## In₁₂Ga₄Ir₂O₁₅ [Pnn2], gallium vacancy, site 4c at 0.22 0.75 0.49, in the growth that favours it most
r2SCAN with HSE06 band edges results
remark: further charges may be stable; By its imaginary polar vibration the perfect crystal would distort at 0 K, and these numbers are for the undistorted form
formation energy E_f of the defect with charge -1 for a Fermi level at the top of the valence band: 5.95 eV
formation energy E_f of the defect with charge -2 for a Fermi level at the top of the valence band: 6.36 eV
formation energy E_f of the defect with charge -3 for a Fermi level at the top of the valence band: 6.96 eV

## Sr₂SnS₄ [Ama2], tin vacancy, in the growth that favours it most
r2SCAN+rVV10 with HSE06 band edges results
remark: further charges may be stable
formation energy E_f of the defect with charge +3 for a Fermi level at the top of the valence band: -0.48 eV
formation energy E_f of the defect with charge +2 for a Fermi level at the top of the valence band: -0.39 eV
formation energy E_f of the defect with charge +1 for a Fermi level at the top of the valence band: 1.20 eV
formation energy E_f of the defect with charge 0 for a Fermi level at the top of the valence band: 2.53 eV
formation energy E_f of the defect with charge -1 for a Fermi level at the top of the valence band: 5.00 eV
formation energy E_f of the defect with charge -2 for a Fermi level at the top of the valence band: 7.15 eV

## SrSc2S4 [Pnma], Cl on S's site, site 4c at 0.38 0.25 0.53, in the growth that favours it most
r2SCAN with HSE06 band edges results
formation energy E_f of the defect with charge +1 for a Fermi level at the top of the valence band: -1.46 eV
formation energy E_f of the defect with charge 0 for a Fermi level at the top of the valence band: 0.84 eV

## LiCuO [I4/mmm], interstitial O, in the growth that favours it most
r2SCAN with HSE06 band edges results
formation energy E_f of the defect with charge -1 for a Fermi level at the top of the valence band: 2.24 eV
formation energy E_f of the defect with charge -2 for a Fermi level at the top of the valence band: 4.42 eV

## Ba₂InSbSe₅ [Cmc2₁], nitrogen substituting for selenium, site 4a at 0 0.28 0.03, in the growth that favours it most
r2SCAN+rVV10 with HSE06 band edges results
remark: further charges may be stable; By its imaginary polar vibration the perfect crystal would distort at 0 K, and these numbers are for the undistorted form
formation energy E_f of the defect with charge +1 for a Fermi level at the top of the valence band: 3.05 eV
formation energy E_f of the defect with charge -1 for a Fermi level at the top of the valence band: 3.54 eV

## In2Te2Se [Cc], Te on In's site, site 4a at 0.05 0.26 0.51, in the growth that favours it most
r2SCAN+rVV10 with HSE06 band edges results
formation energy E_f of the defect with charge +2 for a Fermi level at the top of the valence band: 0.76 eV
formation energy E_f of the defect with charge +1 for a Fermi level at the top of the valence band: 0.80 eV
formation energy E_f of the defect with charge 0 for a Fermi level at the top of the valence band: 1.40 eV
formation energy E_f of the defect with charge -1 for a Fermi level at the top of the valence band: 2.26 eV
formation energy E_f of the defect with charge -2 for a Fermi level at the top of the valence band: 3.84 eV
formation energy E_f of the defect with charge -3 for a Fermi level at the top of the valence band: 5.50 eV

## Ca₄SiN₄ [P2₁/c], nitrogen vacancy, site 4e at 0.4 0.53 0.6, in the growth that favours it most
r2SCAN with HSE06 band edges results
remark: further charges may be stable
formation energy E_f of the defect with charge +3 for a Fermi level at the top of the valence band: -2.51 eV
formation energy E_f of the defect with charge +2 for a Fermi level at the top of the valence band: -2.15 eV
formation energy E_f of the defect with charge +1 for a Fermi level at the top of the valence band: -0.97 eV

## CaB5O8(OH)·H2O [P21/c], Be on B's site, site 4e at 0.09 0.15 0.55, in the growth that favours it most
r2SCAN+rVV10 with HSE06 band edges results
remark: further charges may be stable
formation energy E_f of the defect with charge 0 for a Fermi level at the top of the valence band: 2.78 eV
formation energy E_f of the defect with charge -1 for a Fermi level at the top of the valence band: 4.09 eV

## HgGa4As4Se [R3m], F on Se's site, in the growth that favours it most
r2SCAN+rVV10 with HSE06 band edges results
formation energy E_f of the defect with charge +1 for a Fermi level at the top of the valence band: 0.25 eV
formation energy E_f of the defect with charge 0 for a Fermi level at the top of the valence band: 1.17 eV
formation energy E_f of the defect with charge -1 for a Fermi level at the top of the valence band: 1.39 eV

## Cu₂CdSiSe₂S₂ [C2], nitrogen substituting for selenium, in the growth that favours it most
r2SCAN with HSE06 band edges results
remark: further charges may be stable
formation energy E_f of the defect with charge 0 for a Fermi level at the top of the valence band: 3.23 eV
formation energy E_f of the defect with charge -1 for a Fermi level at the top of the valence band: 3.69 eV

## Lu₂Ge₂O₇ [P1̄], erbium substituting for lutetium, site 2i at 0.23 0.45 0.24, in the growth that favours it most
r2SCAN with HSE06 band edges results
formation energy E_f of the defect with charge 0 for a Fermi level at the top of the valence band: 0.21 eV

## 2H-MoTe₂ [P6₃/mmc], tantalum substituting for molybdenum, in the growth that favours it most
r2SCAN+rVV10 with HSE06 band edges results
formation energy E_f of the defect with charge 0 for a Fermi level at the top of the valence band: 0.40 eV
formation energy E_f of the defect with charge -1 for a Fermi level at the top of the valence band: 0.48 eV

## BaYAgTe₃ [Cmcm], magnesium substituting for yttrium, in the growth that favours it most
r2SCAN+rVV10 with HSE06 band edges results
formation energy E_f of the defect with charge 0 for a Fermi level at the top of the valence band: 0.78 eV
formation energy E_f of the defect with charge -1 for a Fermi level at the top of the valence band: 0.80 eV

## MgScGaO₄ [Imma], gallium antisite on the scandium site, in the growth that favours it most
r2SCAN with HSE06 band edges results
formation energy E_f of the defect with charge 0 for a Fermi level at the top of the valence band: -0.10 eV

## Sr₄Bi₂O₉ [P2₁/c], promethium substituting for strontium, site 4e at 0.16 0.0 0.67, in equilibrium with the phases into which the crystal would decompose
r2SCAN with HSE06 band edges results
remark: further charges may be stable
formation energy E_f of the defect with charge +1 for a Fermi level at the top of the valence band: -2.04 eV

## Cs₃ZnH₅ [I4/mcm], cesium vacancy, site 8h at 0.18 0.68 0, in equilibrium with the phases into which the crystal would decompose
r2SCAN with HSE06 band edges results
remark: further charges may be stable
formation energy E_f of the defect with charge 0 for a Fermi level at the top of the valence band: 2.77 eV
formation energy E_f of the defect with charge -1 for a Fermi level at the top of the valence band: 3.40 eV

## In₄As₃P [P4̄3m], arsenic self-interstitial, in the growth that favours it most
r2SCAN+rVV10 with HSE06 band edges results
remark: further charges may be stable
formation energy E_f of the defect with charge +3 for a Fermi level at the top of the valence band: 2.29 eV
formation energy E_f of the defect with charge +2 for a Fermi level at the top of the valence band: 2.48 eV
formation energy E_f of the defect with charge +1 for a Fermi level at the top of the valence band: 2.30 eV
formation energy E_f of the defect with charge 0 for a Fermi level at the top of the valence band: 2.94 eV
formation energy E_f of the defect with charge -1 for a Fermi level at the top of the valence band: 4.01 eV

## Ti₃Sn₇O₂₀ [Cmmm], aluminum substituting for titanium, site 2a at 0 0 0, in the growth that favours it most
r2SCAN with HSE06 band edges results
remark: further charges may be stable
formation energy E_f of the defect with charge -1 for a Fermi level at the top of the valence band: 2.28 eV

## PbTiO₃ [C2/c], oxygen self-interstitial, in the growth that favours it most
r2SCAN with HSE06 band edges results
remark: further charges may be stable
formation energy E_f of the defect with charge 0 for a Fermi level at the top of the valence band: 1.51 eV
formation energy E_f of the defect with charge -2 for a Fermi level at the top of the valence band: 5.09 eV

## Li₃NbO₄ [P2/c], carbon substituting for oxygen, site 4g at 0.27 0.39 0.5, in the growth that favours it most
r2SCAN with HSE06 band edges results
remark: further charges may be stable
formation energy E_f of the defect with charge -2 for a Fermi level at the top of the valence band: 10.71 eV

## Ba₂Ga₆O₁₁ [Pnnm], potassium substituting for barium, site 4g at 0.03 0.15 0, in the growth that favours it most
r2SCAN with HSE06 band edges results
remark: further charges may be stable
formation energy E_f of the defect with charge +1 for a Fermi level at the top of the valence band: 2.16 eV
formation energy E_f of the defect with charge 0 for a Fermi level at the top of the valence band: 1.27 eV
formation energy E_f of the defect with charge -1 for a Fermi level at the top of the valence band: 2.48 eV

## MgHg₃Te₄ [P4̄3m], tellurium antisite on the mercury site, in the growth that favours it most
r2SCAN+rVV10 with HSE06 band edges results
formation energy E_f of the defect with charge +3 for a Fermi level at the top of the valence band: 1.48 eV
formation energy E_f of the defect with charge +2 for a Fermi level at the top of the valence band: 1.05 eV
formation energy E_f of the defect with charge +1 for a Fermi level at the top of the valence band: 1.26 eV
formation energy E_f of the defect with charge 0 for a Fermi level at the top of the valence band: 1.57 eV
formation energy E_f of the defect with charge -1 for a Fermi level at the top of the valence band: 2.50 eV
formation energy E_f of the defect with charge -2 for a Fermi level at the top of the valence band: 3.39 eV

## CdZn₃Se₄ [Amm2], selenium vacancy, site 2b at 0.5 0 0.86, in the growth that favours it most
r2SCAN+rVV10 with HSE06 band edges results
formation energy E_f of the defect with charge +2 for a Fermi level at the top of the valence band: -0.10 eV
formation energy E_f of the defect with charge +1 for a Fermi level at the top of the valence band: 0.71 eV
formation energy E_f of the defect with charge 0 for a Fermi level at the top of the valence band: 1.14 eV
formation energy E_f of the defect with charge -1 for a Fermi level at the top of the valence band: 3.29 eV
formation energy E_f of the defect with charge -2 for a Fermi level at the top of the valence band: 5.59 eV

## CaZr(SO₄)₃ [R3c], lanthanum substituting for calcium, in the growth that favours it most
r2SCAN with HSE06 band edges results
remark: further charges may be stable
formation energy E_f of the defect with charge +1 for a Fermi level at the top of the valence band: -2.74 eV
formation energy E_f of the defect with charge 0 for a Fermi level at the top of the valence band: 1.50 eV